According to r²SCAN+U, ScCrO3 (space group R3c) has a cell volume V (hexagonal axes, 30 atoms) of 316.8 Å³ and a volume per atom of 10.56 Å³.

At the rev-vdW-DF2 level, h-boron nitride (space group No. 194) shows a unit cell volume (Z = 2) of 35.91 Å³.

According to GGA-PBEsol, triclinic ordered KInI2.5Br0.5 (space group No. 1) has a volume of the conventional unit cell (10 atoms) of 413.5 Å³ and a volume per atom of 41.35 Å³.

According to r²SCAN-L, tetragonal Mo6AlSi (space group No. 123) has a volume of the conventional unit cell of 122.1 Å³ and a number of atoms in the cell of 8.